First-principles data

Within PET-OMat-S (machine-learned potential), HfNbTi₂C₄ (space group P2/m, No. 10) is found to have a wavenumber of the lowest-lying optical phonon at the Brillouin zone centre (negative if imaginary) of 156.7 cm^-1. Within SevenNet-l3i5 (machine-learned potential), MgLu₃Y₂ (space group P4/mmm, No. 123) is found to have a wavenumber of the lowest-lying optical phonon at the Brillouin zone centre (negative if imaginary) of 38.89 cm^-1.